DFT results

Hg3Ga2I2 (P2/m) was studied in hybrid DFT (HSE06), where its calculated electronic band gap equals 0.00 eV.